Simulation summary

According to PET-OMat-S (machine-learned potential), W3Pd (Pm-3n) has a lowest zone-centre optic mode frequency (negative when imaginary) of 69.62 cm⁻¹.
According to DFT-PBEsol, FePd4Co4 (C2/m) has a lowest zone-centre optic mode frequency (negative when imaginary) of 96.42 cm⁻¹.
At the hybrid DFT (HSE06) level, W2CoIr3 (R-3m) (on the lattice of Nb2CoIr3) shows a lowest zone-centre optic mode frequency (negative when imaginary) of -107.0 cm⁻¹.
At the HSE06+D3(BJ) level, In2Sb2S3Se3 (R3m) (keeping the Bi2Sb2S3Se3 lattice) shows a lowest zone-centre optic mode frequency (negative when imaginary) of 14.78 cm⁻¹.
According to DFT-PBEsol, ScIn2N3 (Immm) has a lowest zone-centre optic mode frequency (negative when imaginary) of 131.0 cm⁻¹, a direction-averaged optical dielectric constant of 9.696, an average lattice thermal conductivity at 300 K of 11.01 W/mK, a directionally averaged lattice thermal conductivity at 300 K without isotope scattering of 11.01 W/mK and an orientationally averaged refractive index in the long-wavelength limit of 3.114.
According to MACE-MPA-0 (machine-learned potential), TiRhCu2 (I4/mmm) has a lowest zone-centre optic mode frequency (negative when imaginary) of 152.4 cm⁻¹.
According to DFT (r2SCAN), SnSe2 (I-42d) has a lowest zone-centre optic mode frequency (negative when imaginary) of 43.65 cm⁻¹.
At the rVV10 level, SnMo4S3Se7 (P3m1) shows a lowest zone-centre optic mode frequency (negative when imaginary) of 15.57 cm⁻¹.